Simulation summary

crystal, symmetry, system, functional, result
cesium thallium chloride CsTlCl3, Pm-3m, -, GGA-PBEsol, heat of formation -1.36 eV/atom
Ag3BO3, R-3c, Cd_Ag, HSE06, (+/0) defect level above the top of the valence band 2.14 eV; donor ionization energy (+/0) 0.07 eV; acceptor ionization energy (0/−) 2.14 eV; (0/−) defect level below the bottom of the conduction band 0.07 eV
lanthanum scandium vanadium sulfide La2ScVS6, P21/c, temp. 600 K, r²SCAN, frequency below which phonons contribute 50% of κL 49 cm⁻¹; frequency below which phonons contribute 90% of κL 196 cm⁻¹
nickel gallium oxide NiGaO3, P-1, -, r2SCAN+U, second-order elastic constant C44 89.4 GPa; second-order elastic constant C55 97.1 GPa; second-order elastic constant C66 103 GPa; second-order elastic constant C14 1.2 GPa; second-order elastic constant C15 -19.2 GPa; second-order elastic constant C16 21.7 GPa
bismuth gallium aluminum sulfide BiGa2AlS6, C2/c, -, r²SCAN, magnitude of e²qQ/h at the Ga site 37.7 MHz; position of the highest-frequency peak in the gallium NQR spectrum 21.1 MHz; principal EFG component Vzz at the Al site -3.05 ×10²¹ V/m²; aluminum electric field gradient (EFG) asymmetry parameter 0.20; magnitude of e²qQ/h at the Al site 10.8 MHz; position of the highest-frequency peak in the aluminum NQR spectrum 3.21 MHz
Ca2SrBaO2Se2, P3m1, with the lattice vectors of BaSrCa2O2S2, HSE06, theoretical smallest direct gap 3.826 eV
sodium iridium oxide Na4IrO4, I4/m, -, r²SCAN, second-order elastic constant C16 -8.1 GPa
intermetallic Cr3Rh, Pm-3m, -, PET-OMat-S (machine-learned potential), lowest zone-center optical phonon frequency (negative if imaginary) 152.6 cm⁻¹
K2B2S7, C2/c, free holes, HSE06+SOC, "Seebeck coefficient (1e+18 cm⁻³ doping, 300 K) 617 μV K⁻¹; Seebeck coefficient (1e+19 cm⁻³ doping, 300 K) 420 μV K⁻¹; Seebeck coefficient (1e+20 cm⁻³ doping, 300 K) 229 μV K⁻¹; Seebeck coefficient (1e+21 cm⁻³ doping, 300 K) 83 μV K⁻¹"
TeOF2, Pnna, -, r2SCAN+SOC, spin-splitting energy ΔE (VB) 0.00 meV; valence-band spin-splitting coefficient α 0.00 eV Å; conduction-band spin splitting 0.00 meV; coefficient α of the linear-in-k spin splitting in the conduction band 0.00 eV Å
strontium iridium silicide SrIr2Si2, P4/nmm, -, r²SCAN, bulk resistivity times mean free path along the axis where the product is largest 58.9 ×10⁻¹⁶ Ω m²
RuCu2Al3, P4/mmm, "(101) surface, 14.2 Å film", HSE12s, electronic density of states near the Fermi level (within about 0.2 eV) 0.223 states/eV per atom